DFT results

V3Si2O8 (No. 64) was studied in r2SCAN+U+rVV10, where its volume of the unit cell equals 521.0 Å³ and its number of atoms in the cell equals 52. In3AsS3 (No. 8) was studied in DFT-r2SCAN, where its volume of the unit cell (14 atoms) equals 393.8 Å³. Li6Rb5B11O22 (No. 5) was studied in rev-vdW-DF2, where its volume of the unit cell equals 1096 Å³, its number of atoms in the cell equals 88 and its volume per atom equals 12.45 Å³. RhSr2Li (No. 225) was studied in DFT-r2SCAN, where its volume of the unit cell (16 atoms) equals 429.8 Å³. Within DFT-HSE06, Mg3HfZr5N3 (Cm) is found to have a volume of the unit cell (Z = 2) of 426.7 Å³. Within revTPSS, ordered Sn0.875Si0.125 (No. 215) is found to have a volume of the unit cell of 263.3 Å³, a number of atoms in the cell of 8 and a volume per atom of 32.91 Å³. Li2TlAlSe2S2 (C2) was studied in DFT-HSE06, where its volume of the unit cell equals 369.3 Å³ and its number of formula units Z equals 2. Within DFT (LDA), PbNCSCl (No. 11) is found to have a volume of the unit cell of 192.7 Å³ and a number of atoms in the cell of 10. Lu3LaTeSe5 (No. 1) was studied in optB86b-vdW, where its volume of the unit cell equals 288.5 Å³ and its number of atoms in the cell equals 10. Within revPBE+D3(BJ), ordered AlAs0.5P0.5 (No. 115) is found to have a volume of the unit cell of 85.16 Å³, a number of atoms in the cell of 4 and a volume per atom of 21.29 Å³. Pd5ZrCa4 (No. 123) was studied in r2SCAN+D3(BJ)-ATM, where its volume of the unit cell (Z = 1) equals 207.1 Å³ and its volume per atom equals 20.71 Å³. Within DFT-HSE06, CrW3 (No. 65) is found to have a volume of the unit cell (Z = 2) of 118.5 Å³. BaNa2SiO4 (No. 2) was studied in DFT-r2SCAN, where its volume of the unit cell (16 atoms) equals 241.9 Å³. Zn4Ni2Ba3 (No. 12) was studied in DFT-r2SCAN, where its volume of the unit cell equals 453.8 Å³ and its number of formula units Z equals 2. NbTaY2O8 (No. 5) was studied in DFT-PBEsol, where its volume of the unit cell equals 289.8 Å³ and its number of atoms in the cell equals 24. MgCr4Mo (No. 216) was studied in r2SCAN+rVV10, where its volume of the unit cell (Z = 4) equals 312.1 Å³. Within MACE-MPA-0 (machine-learned potential), TiMnAu4 (Cmmm) is found to have a volume of the unit cell of 205.6 Å³ and a number of formula units Z of 2. Ti2Th3N6 (No. 139) was studied in DFT-PBEsol, where its volume of the unit cell equals 298.5 Å³, its number of atoms in the cell equals 22 and its volume per atom equals 13.57 Å³. Within DFT-r2SCAN, DyRh2P2 (P4/nmm) is found to have a volume of the unit cell of 158.3 Å³, a number of formula units Z of 2 and a volume per atom of 15.83 Å³. B1 indium(III) phosphide was studied in PET-OMat-S (machine-learned potential), where its volume of the unit cell equals 169.8 Å³ and its number of formula units Z equals 4. Within DFT-r2SCAN, HfCrCuS4 (No. 10) is found to have a volume of the unit cell (Z = 2) of 263.3 Å³. Within DFT-PBEsol, fcc lanthanum metal is found to have a volume of the unit cell (4 atoms) of 135.2 Å³. Within DFT-r2SCAN, ZnFr3F6 (No. 225) is found to have a volume of the unit cell of 866.0 Å³ and a number of formula units Z of 4. Within EAM (force field), Ag4Pt3Cu2 (No. 44) is found to have a volume of the unit cell (18 atoms) of 266.2 Å³. Al5GaAsP5 (No. 25) was studied in DFT-PBE, where its volume of the unit cell equals 255.4 Å³ and its number of atoms in the cell equals 12. Heusler SnPd2Sc was studied in DFT-PBEsol, where its volume of the unit cell equals 273.7 Å³ and its number of atoms in the cell equals 16. Within PET-OMAD-S (machine-learned potential), WC-type ruthenium monoboride is found to have a volume of the unit cell of 19.81 Å³ and a number of formula units Z of 1. Within PET-OMat-S (machine-learned potential), CrRbSe2 (No. 160) is found to have a volume of the unit cell (hexagonal axes, Z = 3) of 327.0 Å³. Within r2SCAN+rVV10, selenium(IV) fluoride (SeF4) (No. 19) is found to have a volume of the unit cell (20 atoms) of 290.8 Å³. lithium niobate-type magnesium metatitanate was studied in DFT-r2SCAN, where its volume of the unit cell (hexagonal axes, Z = 6) equals 305.7 Å³. SbS2 (No. 12) was studied in r2SCAN+rVV10, where its volume of the unit cell equals 302.0 Å³, its number of atoms in the cell equals 12 and its volume per atom equals 25.16 Å³. Within DFT-PBE, NaNbO2 (P63/mmc) is found to have a volume of the unit cell (8 atoms) of 89.40 Å³.